formula, symmetry, method, result
wurtzite AlN, P63mc, PET-OMAD-S (machine-learned potential), volume of the conventional unit cell (Z = 2) 41.86 Å³
Ti3O2NF3, Cmmm, r2SCAN, cell volume V 192.8 Å³; number of atoms in the cell 18
tetragonal LaAgMgIn₄, "P4/mmm, #123", r2SCAN+rVV10, unit-cell volume (Z = 1) 175.3 Å³
hexagonal BiCuO₂, "P6₃/mmc, #194", PET-OMat-S+D3(BJ) (machine-learned potential), unit-cell volume (Z = 2) 137.9 Å³; volume per atom 17.24 Å³
Zn₂SiO₄-II, -, PBEsol, cell volume V (28 atoms) 318.7 Å³
Sr3Ni4Sn4, I-43m, r2SCAN, unit cell volume (22 atoms) 492.8 Å³
Cs2NiO2, I4/mmm, PBEsol, unit-cell volume 253.3 Å³; number of formula units Z 2
CoCu, P63/mmc, PBE, unit cell volume (Z = 2) 45.78 Å³
monoclinic NbI₂Br₃, "C2/m, #12", r2SCAN+D4, unit cell volume 846.0 Å³; number of atoms in the cell 24; volume per atom 35.25 Å³
rhombohedral As₂S₂Te, "R3m, #160", LDA, "cell volume (hexagonal axes, 15 atoms) 320.9 Å³; volume per atom 21.40 Å³"
monoclinic Ru₅Rh₂, "C2/m, #12", r2SCAN, volume of the unit cell (14 atoms) 190.2 Å³
triclinic Ba₂PaOsO₈, "P-1, #2", r2SCAN, unit cell volume 223.8 Å³; number of formula units Z 1; volume per atom 18.65 Å³
rhombohedral NaRhO₂, "R3m, #160", Hartree-Fock, "unit-cell volume (hexagonal axes, 12 atoms) 133.9 Å³; volume per atom 11.16 Å³"
hexagonal Ca₃RhIn₃Ge₂, "P-62m, #189", r2SCAN+D3(BJ), cell volume V 201.0 Å³; number of atoms in the cell 9
tetragonal TiTaCoAl₅, "P4/mmm, #123", SevenNet-l3i5 (machine-learned potential), unit cell volume (Z = 1) 121.6 Å³
hexagonal Ca₃Cu₃AsPSb, "P-62c, #190", PET-OMAD-S (machine-learned potential), cell volume 335.4 Å³; number of atoms in the cell 18
tetragonal Fe₃Ni₅, "P4/mmm, #123", PBEsol, unit cell volume 85.30 Å³; number of formula units Z 1; volume per atom 10.66 Å³
magnesite (MgCO₃), -, optB88-vdW, "cell volume V (hexagonal axes, Z = 6) 284.5 Å³"
cubic La₃Zn, "Pm-3m, #221", r2SCANh, unit cell volume (Z = 1) 123.0 Å³; volume per atom 30.74 Å³
tetragonal AlB₃N₄, "P-4m2, #115", LDA, unit-cell volume (8 atoms) 54.11 Å³; volume per atom 6.764 Å³
monoclinic ErYO₂(SeO₄), "Cc, #9", r2SCAN+rVV10, volume of the conventional unit cell 458.3 Å³; number of formula units Z 4
Na2PbPaCl8, P2/m, r2SCAN+rVV10, volume of the conventional unit cell (Z = 1) 346.1 Å³; volume per atom 28.84 Å³
hexagonal La₂ZnSi₃, "P6/mmm, #191", r2SCAN, cell volume V (12 atoms) 262.7 Å³; volume per atom 21.89 Å³
TiCo6Si6, P6/mmm, SevenNet-l3i5 (machine-learned potential), volume of the conventional unit cell 153.0 Å³; number of formula units Z 1; volume per atom 11.77 Å³